Within MS-B86bl, the (10-10) surface of PdAuSb2 (space group P-3m1) (7.4 Å film) is found to have an E_vac − EF of 4.64 eV.